DFT results

Calculations on In5P2AsNSb (Cm) with PET-OMat-S (machine-learned potential) yield a cell volume V of 523.7 Å³ and a number of formula units Z of 2.
With PET-OMAD-S (machine-learned potential), we obtain for rhombohedral InGa3Sb2As2 (R3m) a cell volume V (hexagonal axes) of 647.7 Å³ and a number of formula units Z of 3.
With r2SCAN, we obtain for monoclinic NbB4 (C2/m) a cell volume V (10 atoms) of 91.17 Å³.
With HSE12s, we obtain for PdIn2 (I4/mcm) a cell volume V (Z = 4) of 247.3 Å³.
Calculations on trigonal PbZr5C3Ge3 (P3m1) with PET-MAD-S 1.6 (machine-learned potential) yield a cell volume V (12 atoms) of 251.0 Å³.
With MACE-MPA-0 (machine-learned potential), we obtain for orthorhombic TaRhP (Pnma) a cell volume V (12 atoms) of 171.9 Å³.
Calculations on Hg3Zn2Te5 (Cm) with r2SCAN yield a cell volume V of 650.6 Å³ and a number of formula units Z of 2.
With PBEsol, we obtain for CoNi3B4 (Pm) a cell volume V (8 atoms) of 62.27 Å³.
Calculations on tetragonal Ba2Zn3SnGe4 (P-4m2) with r2SCAN yield a cell volume V of 232.3 Å³ and a number of atoms in the cell of 10.
With PBEsol, we obtain for cubic CuRuIrNi (F-43m) a cell volume V (16 atoms) of 202.0 Å³.
Calculations on Ga3AlSb4 (Amm2) with r2SCAN yield a cell volume V of 464.4 Å³ and a number of formula units Z of 2.
Calculations on L12-ordered AgCu3 with PET-OMAD-S (machine-learned potential) yield a cell volume V of 50.78 Å³ and a number of formula units Z of 1.
Calculations on monoclinic Nb2CSeTe (Cm) with r2SCAN+D3(BJ) yield a cell volume V (10 atoms) of 183.2 Å³.
Calculations on tetragonal KTaAs2 (I-42d) with r2SCAN yield a cell volume V (Z = 4) of 539.1 Å³.
With r2SCAN, we obtain for orthorhombic Cs3AgAl4O8 (Pca21) a cell volume V (64 atoms) of 1046 Å³.
Calculations on wadeite-type K2HfSi3O9 with r2SCAN yield a cell volume V (Z = 2) of 422.1 Å³ and a volume per atom of 14.07 Å³.
With BEEF-vdW, we obtain for cubic Cs2KMoBr6 (Fm-3m) a cell volume V (Z = 4) of 1592 Å³.
Calculations on TiSi2-type titanium digermanide with MACE-MPA-0 (machine-learned potential) yield a cell volume V of 385.1 Å³ and a number of formula units Z of 8.
With PET-OMAD-S (machine-learned potential), we obtain for monoclinic In2SSe2 (Cc) a cell volume V of 557.5 Å³ and a number of atoms in the cell of 20.
With r2SCAN, we obtain for V4Mn3Os (Pmmm) a cell volume V of 108.0 Å³ and a number of formula units Z of 1.
Calculations on hexagonal La2Ni3Ge (P-6m2) with PET-OMat-S (machine-learned potential) yield a cell volume V of 121.1 Å³ and a number of atoms in the cell of 6.
With r2SCAN+D3, we obtain for rhombohedral lithium tungstate (Li2WO4) (R-3) a cell volume V (hexagonal axes) of 1670 Å³ and a number of formula units Z of 18.
With PBEsol, we obtain for rhombohedral AgZrS2 (R3m) a cell volume V (hexagonal axes, Z = 3) of 224.9 Å³ and a volume per atom of 18.74 Å³.
With MACE-MPA-0 (machine-learned potential), we obtain for BiP6 (C2/m) a cell volume V of 286.3 Å³ and a number of atoms in the cell of 14.